As1 Bi1 Cu2 O6 (Pnma); r²SCAN; unit cell volume 496.8 Å³; number of formula units Z 4; volume per atom 12.42 Å³
K2LiP (P63/mmc); r²SCAN+rVV10; unit cell volume 215.3 Å³; number of formula units Z 2
Ge1 Ni2 Si1 (Pmn2<sub>1</sub>); SCAN; unit cell volume 98.95 Å³; number of atoms in the cell 8; volume per atom 12.37 Å³
Ge2 Sb1 Ti3 Zr3 (P-62m); r²SCAN; unit cell volume 170.6 Å³; number of formula units Z 1
As2 Ga5 Sb3 (Imm2); GAM; unit cell volume 575.9 Å³; number of atoms in the cell 20
LiLuZnAs2 (P3m1); r²SCAN+rVV10; unit cell volume (5 atoms) 96.15 Å³; volume per atom 19.23 Å³
O1 Pb1 Ti3 (Pm-3m); HSE06; unit cell volume (5 atoms) 77.55 Å³
Cs1 Fe1 O6 Si2 (Fdd2); PBE; unit cell volume (80 atoms) 1472 Å³
N6 Nb5 (P6<sub>3</sub>/mcm); LDA; unit cell volume 236.1 Å³; number of formula units Z 2; volume per atom 10.73 Å³
S1 Te3 Zn4 (I-42m); r²SCAN; unit cell volume 417.0 Å³; number of atoms in the cell 16
Se2 Sn1 (P-3c1); optB86b-vdW; unit cell volume (Z = 14) 1167 Å³
Br2 Cd3 Cl2 F2 (Fmmm); PBEsol+D3(BJ); unit cell volume (36 atoms) 988.7 Å³